Simulation summary

Au2SnCO (Amm2) by DFT (PBEsol) -> unit-cell volume 316.5 Å³, number of atoms in the cell 20
Al4SbAs3 (P-43m) by PET-OMAD-S+D3(BJ) (machine-learned potential) -> volume of the conventional unit cell 189.3 Å³, number of formula units Z 1, volume per atom 23.66 Å³
LiCo2Pd4Cu (R-3m) by r2SCAN meta-GGA -> volume of the conventional unit cell (hexagonal axes) 320.2 Å³, number of formula units Z 3, volume per atom 13.34 Å³
Pb4SnSe5 (I-4m2) by PET-OMAD-S (machine-learned potential) -> volume of the unit cell (20 atoms) 636.3 Å³
LaPtCuGa (R3m) by r2SCAN meta-GGA -> volume of the unit cell (hexagonal axes) 245.4 Å³, number of atoms in the cell 12, volume per atom 20.45 Å³
LaAg2Ca (Fm-3m) by r2SCAN meta-GGA -> volume of the unit cell 420.9 Å³, number of formula units Z 4, volume per atom 26.30 Å³
Mg3WAs3 (Cmcm) by HSE12s -> unit cell volume (28 atoms) 555.6 Å³
Cs6Cu4O9 (Cm) by r2SCAN meta-GGA -> conventional cell volume 937.1 Å³, number of formula units Z 2
Mo3S3I (R-3) by r2SCAN meta-GGA -> unit cell volume (hexagonal axes) 877.0 Å³, number of atoms in the cell 42
Sn2CoMnO6 (R3) by PET-OMat-S (machine-learned potential) (remark: not the ground state) -> unit-cell volume (hexagonal axes) 359.5 Å³, number of atoms in the cell 30
Zr2HfN3 (P-3m1) by DFT (PBEsol) -> cell volume 139.8 Å³, number of atoms in the cell 12, volume per atom 11.65 Å³
Ca3TaF11 (P-1) by r²SCAN+rVV10 -> unit-cell volume 369.0 Å³, number of formula units Z 2, volume per atom 12.30 Å³